First-principles data

Calculations on PdCoNi6 (Pmm2) with DFT-PBEsol (remark: another spin order may be lower) yield a net magnetisation of 5.94 μB per formula unit.